NbRu [P4/nmm, no. 129] / DFT (LDA) / D(E) averaged from about 0.2 eV below to about 0.2 eV above E_F: 1.020 states/eV per atom / avg. Fermi velocity v_F: 2.953 10⁵ m/s
NaScO2 [R-3m, no. 166], external pressure of 12 GPa / PBEsol+SOC / D(E) averaged from about 0.2 eV below to about 0.2 eV above E_F: 0.830 states/eV per atom